We ran r2SCAN+rVV10 on the (001) surface of RuNi5 [Pmmn] (10.0 Å film) and found that its workfunction is 4.30 eV.
We ran PBEsol+D3 on InLiS2 [R-3m, rhombohedral] and found that its formation energy per atom is -1.13 eV per atom.
We ran PET-OMat-S (machine-learned potential) on Zn2Pd4Sc3 [C2/m, monoclinic] and found that its compression modulus is 100 GPa.
When TcNa3O4 [P2/c, monoclinic] is calculated with r2SCAN, the magnetization is 0.25 T.
We ran GFN1-xTB (tight binding) on Al3BP3As [Pmm2] and found that its lowest ω_opt(Γ) (< 0 if imaginary) is 65.91 cm⁻¹.
When As2Se2S [P21, monoclinic] is calculated with HSE06, the computed energy band gap is 1.84 eV. As measured, As2Se2S (amorphous) has an optical gap of 1.62 eV (298 K, glass; edge at 15% transmission, 0.178 cm thick (absorption about 8 cm-1), optical transmission).
When the (105) surface of Cm6NiSb2 [Immm, orthorhombic] is calculated with r2SCAN, the surface formation energy is 0.88 J m-2.
When Bi3ZrLa [Pbcm, orthorhombic] is calculated with r2SCAN+rVV10, the EFG Vzz (La) is -4.91 ×10²¹ V/m², the η of the EFG at La is 0.30, the absolute value of eQV_zz/h at the lanthanum nucleus is 24.4 MHz, the frequency of the uppermost La NQR line is 5.19 MHz, the EFG Vzz (Zr) is -7.71 ×10²¹ V/m² and the η of the EFG at Zr is 0.07.
When Al2AuIrTi2 [P-6m2, hexagonal] is calculated with r2SCAN, the Au–Al nearest-neighbor distance is 2.54 Å, the Ir–Al nearest-neighbor distance is 2.54 Å and the dNN(Ti–Ti) is 2.57 Å.
We ran r2SCAN+rVV10 on TiCr4Te8 [P-3m1, trigonal] and found that its ρλ along the worst axis is 75.1 ×10⁻¹⁶ Ω m² and its degree of spin polarization of the current is 32 %.
We ran r2SCAN+U on Sr8CuW3O18 [P-1] and found that its site-projected magnetic moment of Cu is 0.71 μB.
We ran r2SCAN on PuAgLiO4 [Imma, orthorhombic] and found that its effective mass of electrons is 9.20 m_0.
We ran HSE06 on a vacancy on the Cd sublattice in ordered Hg0.25Cd0.75Te [P-4m2, tetragonal] (Wyckoff position 2f (0.5, 0.5, 0.25)) and found that its charge-state transition level (0/2+) referenced to the VBM is 0.36 eV, its charge-state transition level (0/2+) under the CBM is 0.76 eV, its charge-state transition level (2-/0) referenced to the VBM is 0.45 eV and its charge-state transition level (2-/0) under the CBM is 0.66 eV.
When Au2Ca4N [I4/mmm, tetragonal] is calculated with r2SCAN, the L* is 72, the redness (a*) is -17, the b* coordinate in CIELAB colour space is 23 and the C* (CIELAB color) is 29.
We ran LDA on Al5InAs4Sb2 [P3m1, trigonal] (remark: doubtful: it includes the strain energy of another functional's geometry) and found that its formation energy per atom is -0.30 eV per atom.
When CrAgRb2Cl6 [Fm-3m, cubic] is calculated with r2SCAN, the frequency of the highest optical mode at q = 0 neglecting LO–TO splitting is 306 cm⁻¹, the fraction of the total IR intensity in the strongest line is 79 %, the IR intensity of the strongest mode is 1290 km/mol per formula unit, the ΣI_IR/V (all modes) is 6.33 km/mol per Å³ and the wavenumber of the most intense infrared absorption band is 306 cm⁻¹.